First-principles data

| formula | space group | case | method | site-averaged isomer shift δ_IS (rel. to Ir metal) [mm/s] |
|---|---|---|---|---|
| calcium iridium zinc silicide Ca2Ir4ZnSi3 | P-4m2 | 193Ir Mössbauer effect | DFT (r2SCAN) | 0.74 |
| Sc3Ir4In intermetallic | R-3m | 193Ir Mössbauer effect | DFT (r2SCAN) | 0.27 |
| barium iridium palladium antimonide Ba2Ir3PdSb4 | P-4m2 | 193Ir Mössbauer effect | DFT (r2SCAN) | -0.33 |
| V4CoIr3 | I4/mmm | 193Ir Mössbauer spectrum | DFT (r2SCAN) | 1.57 |
| FeIrO5 | P-1 | 193Ir Mössbauer spectrum | DFT (r2SCAN) | 1.25 |
| Nb2VIr9 intermetallic | P4/mmm | 193Ir Mössbauer effect | DFT (r2SCAN) | 0.60 |
| Ru5Ir3 intermetallic | Cmmm | 193Ir Mössbauer effect | DFT (r2SCAN) | 0.91 |
| Mg6Ir5In intermetallic | Cmmm | 193Ir Mössbauer effect | DFT (r2SCAN) | -0.24 |